{"compound": "Sr₂PdTiO₆", "space_group": "#87", "method": "r2SCAN with spin–orbit coupling", "remark": "The undoped crystal's own electrons and holes change the coefficient by 10 μV/K or more up to 10¹⁸ per cm³ at 600 K and up to 10¹⁹ at 900 K, and the second set's often at heavier doping and lower temperature too. Those values, of which some even have their sign reversed, hang on the gap, and on giving electrons and holes the same relaxation time. r2SCAN usually makes a gap too narrow. HSE06 gives these bands a gap of 2.27 eV", "Sa (undoped, 600 K) [μV/K]": -785, "Sa (undoped, 900 K) [μV/K]": -522, "Seebeck tensor component Scc at 600 K without doping [μV/K]": -404, "Seebeck tensor component Scc at 900 K without doping [μV/K]": -406}
{"compound": "neodymium nitride (NdN)", "space_group": "#225", "method": "HSE06", "thermoelectric power of the undoped crystal at 300 K [μV/K]": -408, "thermoelectric power of the undoped crystal at 600 K [μV/K]": -187, "thermoelectric power of the undoped crystal at 900 K [μV/K]": -106}
{"compound": "BiCuW2O8", "space_group": "P-1", "method": "HSE06 with spin–orbit coupling", "Seebeck coefficient along the maximum-conductivity direction at zero doping and T = 900 K [μV/K]": -945, "S (undoped, second-best conducting axis, 900 K) [μV/K]": -287, "Seebeck coefficient α without doping (third most conductive axis, T = 900 K) [μV/K]": -114}
{"compound": "indium monosulfide (InS)", "space_group": "#166", "method": "HSE06 with spin–orbit coupling", "Sa (undoped, 900 K) [μV/K]": -766, "Seebeck tensor component Scc at 900 K without doping [μV/K]": 15}
{"compound": "tin(II) telluride (SnTe)", "space_group": "#62", "method": "r2SCAN with spin–orbit coupling", "remark": "The undoped crystal's own electrons and holes change the coefficient by 10 μV/K or more up to 10¹⁸ per cm³ at 300 K, up to 10¹⁹ at 600 K and up to 10²⁰ at 900 K, and the second set's often at heavier doping and lower temperature too. Those values, of which some even have their sign reversed, hang on the gap, and on giving electrons and holes the same relaxation time. r2SCAN usually makes a gap too narrow. HSE06 gives these bands a gap of 0.37 eV", "Sa (undoped, 600 K) [μV/K]": -343, "Sa (undoped, 900 K) [μV/K]": -295, "thermopower S (undoped, b direction, 300 K) [μV/K]": 374, "thermopower S (undoped, b direction, 600 K) [μV/K]": 268, "thermopower S (undoped, b direction, 900 K) [μV/K]": 228}
{"compound": "K2NaInAs2", "space_group": "Ibam", "method": "HSE06 with spin–orbit coupling", "thermoelectric power of the undoped crystal at 900 K [μV/K]": -655}
{"compound": "bismuth oxysulfide (Bi₂O₂S)", "space_group": "#164", "method": "HSE06 with spin–orbit coupling", "Sa (undoped, 900 K) [μV/K]": -350, "Seebeck tensor component Scc at 900 K without doping [μV/K]": -552}
{"compound": "La4N2Te2S", "space_group": "C2/m", "method": "r2SCAN with spin–orbit coupling", "remark": "The undoped crystal's own electrons and holes change the coefficient by 10 μV/K or more up to 10¹⁹ per cm³ at 900 K, and the second set's often at heavier doping and lower temperature too. Those values hang on the gap, and on giving electrons and holes the same relaxation time. r2SCAN usually makes a gap too narrow. HSE06 gives these bands a gap of 1.10 eV", "Seebeck coefficient along the maximum-conductivity direction at zero doping and T = 600 K [μV/K]": -633, "Seebeck coefficient along the maximum-conductivity direction at zero doping and T = 900 K [μV/K]": -412, "S (undoped, second-best conducting axis, 600 K) [μV/K]": 768, "S (undoped, second-best conducting axis, 900 K) [μV/K]": 559, "Seebeck coefficient α without doping (third most conductive axis, T = 600 K) [μV/K]": 40, "Seebeck coefficient α without doping (third most conductive axis, T = 900 K) [μV/K]": 40}